Calculated properties

With PBEsol+DMFT, we obtain for CoRu2Cu (P4/mmm) an electronic heat capacity coefficient γ of 21.072 mJ/(mol K²).

Calculations on Zr4PdLi (P4/mmm, no. 123) with PBEsol+DMFT yield an electronic heat capacity coefficient γ of 7.248 mJ/(mol K²).

With PBEsol+DMFT, we obtain for Rh2Ni (C2/m, no. 12) (on the lattice of Co2Ni) an electronic heat capacity coefficient γ of 16.572 mJ/(mol K²).

Calculations on a (110)-oriented surface of Co2CuAl3 (P4/mmm, no. 123) (6.0 Å film) with PBEsol+DMFT yield an electronic heat capacity coefficient γ of 19.428 mJ/(mol K²).

With PBEsol+DMFT, we obtain for Zr5TiSn2 (I4/mmm, no. 139) an electronic heat capacity coefficient γ of 26.096 mJ/(mol K²).

With PBEsol+DMFT, we obtain for VReNbS6 (Cm, no. 8) an electronic heat capacity coefficient γ of 15.696 mJ/(mol K²).

Calculations on layered perovskite Sr2RuO4 with PBEsol+DMFT yield an electronic heat capacity coefficient γ of 18.865 mJ/(mol K²). Experiment gives Sr2RuO4 (I4/mmm) a Sommerfeld coefficient of 38.99 mJ/(mol K²) (K2NiF4-type, specific heat).

With PBEsol+DMFT, we obtain for NiSc (Pm-3m) an electronic heat capacity coefficient γ of 3.670 mJ/(mol K²).

Calculations on Sc2Ru2Al (Immm) with PBEsol+DMFT yield an electronic heat capacity coefficient γ of 9.050 mJ/(mol K²).

Calculations on a (0001) thin film of Rh2In3 (about 11 Å thick) with PBEsol+DMFT yield an electronic heat capacity coefficient γ of 6.965 mJ/(mol K²).

Calculations on Co2Pd3Ni4 (C2/m, no. 12) with PBEsol+DMFT yield an electronic heat capacity coefficient γ of 265.32 mJ/(mol K²).

With PBEsol+DMFT, we obtain for VTa2N3 (R32) an electronic heat capacity coefficient γ of 0.630 mJ/(mol K²).